DFT results

| formula | space group | functional | remark | result |
|---|---|---|---|---|
| Ba7Pd(BO3)6 | R-3 | r²SCAN + spin-orbit coupling | The holes are so heavy that they may hop rather than move in bands, which the calculation assumes | thermoelectric power of the undoped crystal parallel to the a axis at 900 K 1030 μV K⁻¹; c-axis Seebeck coefficient α_c (undoped, T = 900 K) 1063 μV K⁻¹ |
| CuPt2S4 | P2/m | r²SCAN + spin-orbit coupling | The undoped crystal's own electrons and holes change the coefficient by 10 μV/K or more up to 10¹⁹ per cm³ at 600 K and up to 10²⁰ at 900 K, and the second set's often at heavier doping and lower temperature too. Those values, of which some even have their sign reversed, hang on the gap, and on giving electrons and holes the same relaxation time. r2SCAN usually makes a gap too narrow. HSE06 gives these bands a gap of 0.98 eV | intrinsic thermopower at 300 K -241 μV K⁻¹; intrinsic thermopower at 600 K -125 μV K⁻¹; intrinsic thermopower at 900 K -91 μV K⁻¹ |
| monoclinic Se3Sn | P21/m | HSE06 + spin-orbit coupling | - | intrinsic thermopower at 300 K 11 μV K⁻¹; intrinsic thermopower at 600 K 20 μV K⁻¹; intrinsic thermopower at 900 K 21 μV K⁻¹ |
| orthorhombic B4Rh8Zn5 | Cmmm | r²SCAN + spin-orbit coupling | The undoped crystal's own electrons and holes change the coefficient by 10 μV/K or more up to 10²¹ per cm³ at 300 K, up to 10²¹ at 600 K and up to 10²¹ at 900 K, and the second set's often at heavier doping and lower temperature too. Those values hang on the overlap, and on giving electrons and holes the same relaxation time. r2SCAN can close a real gap | thermoelectric power of the undoped crystal parallel to the a axis at 300 K -1 μV K⁻¹; thermoelectric power of the undoped crystal parallel to the a axis at 600 K -2 μV K⁻¹; thermoelectric power of the undoped crystal parallel to the a axis at 900 K -4 μV K⁻¹; intrinsic S_bb(300 K) 0 μV K⁻¹; intrinsic S_bb(600 K) -1 μV K⁻¹; intrinsic S_bb(900 K) -6 μV K⁻¹ |
| triclinic Br10NiY6 | P-1 | r²SCAN + spin-orbit coupling | The undoped crystal's own electrons and holes change the coefficient by 10 μV/K or more up to 10¹⁹ per cm³ at 600 K and up to 10²⁰ at 900 K, and the second set's often at heavier doping and lower temperature too. Those values, of which some even have their sign reversed, hang on the gap, and on giving electrons and holes the same relaxation time. r2SCAN usually makes a gap too narrow. HSE06 gives these bands a gap of 0.86 eV | thermoelectric power of the undoped crystal along its lowest-resistivity direction at 300 K -501 μV K⁻¹; thermoelectric power of the undoped crystal along its lowest-resistivity direction at 600 K -301 μV K⁻¹; thermoelectric power of the undoped crystal along its lowest-resistivity direction at 900 K -292 μV K⁻¹; Seebeck coeff. (intrinsic, 2nd most conductive direction, 300 K) -207 μV K⁻¹; Seebeck coeff. (intrinsic, 2nd most conductive direction, 600 K) -271 μV K⁻¹; Seebeck coeff. (intrinsic, 2nd most conductive direction, 900 K) -222 μV K⁻¹ |
| orthorhombic BaSeTe | Imm2 | HSE06 + spin-orbit coupling | - | c-axis Seebeck coefficient α_c (undoped, T = 300 K) -1 μV K⁻¹; c-axis Seebeck coefficient α_c (undoped, T = 600 K) 5 μV K⁻¹; c-axis Seebeck coefficient α_c (undoped, T = 900 K) 12 μV K⁻¹ |
| Bi2Te3 | Fmm2 | r²SCAN + spin-orbit coupling | The undoped crystal's own electrons and holes change the coefficient by 10 μV/K or more up to 10¹⁹ per cm³ at 300 K, up to 10²⁰ at 600 K and up to 10²⁰ at 900 K, and the second set's often at heavier doping and lower temperature too. Those values, of which some even have their sign reversed, hang on the gap, and on giving electrons and holes the same relaxation time. r2SCAN usually makes a gap too narrow. HSE06 gives these bands a gap of 0.17 eV | c-axis Seebeck coefficient α_c (undoped, T = 300 K) -196 μV K⁻¹; c-axis Seebeck coefficient α_c (undoped, T = 600 K) -105 μV K⁻¹; c-axis Seebeck coefficient α_c (undoped, T = 900 K) -71 μV K⁻¹ |
| cubic dysprosium monoantimonide (DySb) | Fm-3m | DFT-HSE06 | - | intrinsic thermopower at 300 K -4 μV K⁻¹; intrinsic thermopower at 600 K -9 μV K⁻¹; intrinsic thermopower at 900 K -12 μV K⁻¹ |
| hexagonal Nb3S6Sn | P63/mcm | HSE06 + spin-orbit coupling | - | thermoelectric power of the undoped crystal parallel to the a axis at 300 K 10 μV K⁻¹; thermoelectric power of the undoped crystal parallel to the a axis at 600 K 20 μV K⁻¹; thermoelectric power of the undoped crystal parallel to the a axis at 900 K 30 μV K⁻¹; c-axis Seebeck coefficient α_c (undoped, T = 300 K) 20 μV K⁻¹; c-axis Seebeck coefficient α_c (undoped, T = 600 K) 69 μV K⁻¹; c-axis Seebeck coefficient α_c (undoped, T = 900 K) 121 μV K⁻¹ |
| CdGaAsS | R3m | r²SCAN + spin-orbit coupling | The undoped crystal's own electrons and holes change the coefficient by 10 μV/K or more up to 10¹⁸ per cm³ at 900 K, and the second set's often at heavier doping and lower temperature too. Those values hang on the gap, and on giving electrons and holes the same relaxation time. r2SCAN usually makes a gap too narrow. HSE06 gives these bands a gap of 1.30 eV | intrinsic thermopower at 600 K -535 μV K⁻¹; intrinsic thermopower at 900 K -366 μV K⁻¹ |
| rhombohedral ordered CdTe0.8S0.2 | R3m | r²SCAN + spin-orbit coupling | The undoped crystal's own electrons and holes change the coefficient by 10 μV/K or more up to 10¹⁸ per cm³ at 600 K and up to 10¹⁹ at 900 K, and the second set's often at heavier doping and lower temperature too. Those values hang on the gap, and on giving electrons and holes the same relaxation time. r2SCAN usually makes a gap too narrow. HSE06 gives these bands a gap of 0.84 eV | thermoelectric power of the undoped crystal parallel to the a axis at 300 K -191 μV K⁻¹; thermoelectric power of the undoped crystal parallel to the a axis at 600 K -138 μV K⁻¹; thermoelectric power of the undoped crystal parallel to the a axis at 900 K -119 μV K⁻¹; c-axis Seebeck coefficient α_c (undoped, T = 300 K) -917 μV K⁻¹; c-axis Seebeck coefficient α_c (undoped, T = 600 K) -510 μV K⁻¹; c-axis Seebeck coefficient α_c (undoped, T = 900 K) -356 μV K⁻¹ |
| Ta3AlC2 | P63/mmc | HSE06 + spin-orbit coupling | - | intrinsic thermopower at 300 K -19 μV K⁻¹; intrinsic thermopower at 600 K -17 μV K⁻¹; intrinsic thermopower at 900 K -17 μV K⁻¹ |
| orthorhombic Ba2Sn | Pnma | r²SCAN + spin-orbit coupling | The undoped crystal's own electrons and holes change the coefficient by 10 μV/K or more up to 10¹⁹ per cm³ at 600 K and up to 10²⁰ at 900 K, and the second set's often at heavier doping and lower temperature too. Those values, of which some even have their sign reversed, hang on the gap, and on giving electrons and holes the same relaxation time. r2SCAN usually makes a gap too narrow. HSE06 gives these bands a gap of 0.38 eV | c-axis Seebeck coefficient α_c (undoped, T = 300 K) -94 μV K⁻¹; c-axis Seebeck coefficient α_c (undoped, T = 600 K) -108 μV K⁻¹ |
| orthorhombic In5Sr3 | Cmcm | HSE06 + spin-orbit coupling | - | c-axis Seebeck coefficient α_c (undoped, T = 300 K) 12 μV K⁻¹; c-axis Seebeck coefficient α_c (undoped, T = 600 K) 25 μV K⁻¹; c-axis Seebeck coefficient α_c (undoped, T = 900 K) 35 μV K⁻¹ |
| orthorhombic BaCaMgP2 | Cmc21 | r²SCAN + spin-orbit coupling | The undoped crystal's own electrons and holes change the coefficient by 10 μV/K or more up to 10¹⁸ per cm³ at 900 K, and the second set's often at heavier doping and lower temperature too. Those values hang on the gap, and on giving electrons and holes the same relaxation time. r2SCAN usually makes a gap too narrow. HSE06 gives these bands a gap of 1.38 eV | thermoelectric power of the undoped crystal parallel to the a axis at 600 K -794 μV K⁻¹; thermoelectric power of the undoped crystal parallel to the a axis at 900 K -565 μV K⁻¹; intrinsic S_bb(600 K) -347 μV K⁻¹; intrinsic S_bb(900 K) -271 μV K⁻¹; c-axis Seebeck coefficient α_c (undoped, T = 600 K) 513 μV K⁻¹; c-axis Seebeck coefficient α_c (undoped, T = 900 K) 328 μV K⁻¹ |
| orthorhombic Ag2Se3Si | Cmc21 | HSE06 + spin-orbit coupling | - | intrinsic thermopower at 900 K -532 μV K⁻¹ |
| cubic ordered GaSb0.125As0.875 | F-43m | r²SCAN + spin-orbit coupling | The undoped crystal's own electrons and holes change the coefficient by 10 μV/K or more up to 10¹⁸ per cm³ at 600 K and up to 10¹⁹ at 900 K, and the second set's often at heavier doping and lower temperature too. Those values, of which some even have their sign reversed, hang on the gap, and on giving electrons and holes the same relaxation time. r2SCAN usually makes a gap too narrow. HSE06 gives these bands a gap of 0.83 eV | intrinsic thermopower at 300 K -522 μV K⁻¹; intrinsic thermopower at 600 K -253 μV K⁻¹; intrinsic thermopower at 900 K -167 μV K⁻¹ |
| monoclinic As4Hf2NiPd3Zr | Pm | r²SCAN + spin-orbit coupling | The undoped crystal's own electrons and holes change the coefficient by 10 μV/K or more up to 10²⁰ per cm³ at 300 K, up to 10²¹ at 600 K and up to 10²¹ at 900 K, and the second set's often at heavier doping and lower temperature too. Those values, of which some even have their sign reversed, hang on the overlap, and on giving electrons and holes the same relaxation time. r2SCAN can close a real gap. HSE06 gives these bands no gap | thermoelectric power of the undoped crystal along its lowest-resistivity direction at 300 K -7 μV K⁻¹; thermoelectric power of the undoped crystal along its lowest-resistivity direction at 600 K 12 μV K⁻¹; thermoelectric power of the undoped crystal along its lowest-resistivity direction at 900 K 24 μV K⁻¹; Seebeck coeff. (intrinsic, 2nd most conductive direction, 300 K) -15 μV K⁻¹; Seebeck coeff. (intrinsic, 2nd most conductive direction, 600 K) -23 μV K⁻¹; Seebeck coeff. (intrinsic, 2nd most conductive direction, 900 K) -36 μV K⁻¹ |
| rhombohedral Ga4HgP4Se | R3m | HSE06 + spin-orbit coupling | - | thermoelectric power of the undoped crystal parallel to the a axis at 900 K -530 μV K⁻¹; c-axis Seebeck coefficient α_c (undoped, T = 900 K) -1053 μV K⁻¹ |
| triclinic ordered GeSe0.75S0.25 | P-1 | r²SCAN + spin-orbit coupling | The undoped crystal's own electrons and holes change the coefficient by 10 μV/K or more up to 10¹⁸ per cm³ at 900 K, and the second set's often at heavier doping and lower temperature too. Those values hang on the gap, and on giving electrons and holes the same relaxation time. r2SCAN usually makes a gap too narrow. HSE06 gives these bands a gap of 1.43 eV | thermoelectric power of the undoped crystal along its lowest-resistivity direction at 600 K -686 μV K⁻¹; thermoelectric power of the undoped crystal along its lowest-resistivity direction at 900 K -475 μV K⁻¹; Seebeck coeff. (intrinsic, 2nd most conductive direction, 600 K) -413 μV K⁻¹; Seebeck coeff. (intrinsic, 2nd most conductive direction, 900 K) -329 μV K⁻¹; 600 K undoped thermopower along the axis of third-highest σ -205 μV K⁻¹; 900 K undoped thermopower along the axis of third-highest σ -80 μV K⁻¹ |
| hexagonal AuK5P2 | P63/mmc | r²SCAN + spin-orbit coupling | The undoped crystal's own electrons and holes change the coefficient by 10 μV/K or more up to 10¹⁸ per cm³ at 600 K and up to 10¹⁹ at 900 K, and the second set's often at heavier doping and lower temperature too. Those values, of which some even have their sign reversed, hang on the gap, and on giving electrons and holes the same relaxation time. r2SCAN usually makes a gap too narrow. HSE06 gives these bands a gap of 1.23 eV | intrinsic thermopower at 600 K -635 μV K⁻¹; intrinsic thermopower at 900 K -448 μV K⁻¹ |
| monoclinic Hf2S6Te | C2/m | HSE06 + spin-orbit coupling | - | intrinsic thermopower at 900 K -309 μV K⁻¹ |
| orthorhombic Ca3P4 | Fdd2 | r²SCAN + spin-orbit coupling | The undoped crystal's own electrons and holes change the coefficient by 10 μV/K or more up to 10¹⁹ per cm³ at 900 K, and the second set's often at heavier doping and lower temperature too. Those values hang on the gap, and on giving electrons and holes the same relaxation time. r2SCAN usually makes a gap too narrow. HSE06 gives these bands a gap of 1.47 eV | thermoelectric power of the undoped crystal parallel to the a axis at 600 K -220 μV K⁻¹; intrinsic S_bb(600 K) -725 μV K⁻¹; intrinsic S_bb(900 K) -521 μV K⁻¹; c-axis Seebeck coefficient α_c (undoped, T = 600 K) -436 μV K⁻¹; c-axis Seebeck coefficient α_c (undoped, T = 900 K) -315 μV K⁻¹ |
| orthorhombic AuBaLaTe3 | Cmcm | HSE06 + spin-orbit coupling | - | thermoelectric power of the undoped crystal parallel to the a axis at 900 K -87 μV K⁻¹; intrinsic S_bb(600 K) 221 μV K⁻¹; intrinsic S_bb(900 K) 142 μV K⁻¹; c-axis Seebeck coefficient α_c (undoped, T = 600 K) 344 μV K⁻¹; c-axis Seebeck coefficient α_c (undoped, T = 900 K) 270 μV K⁻¹ |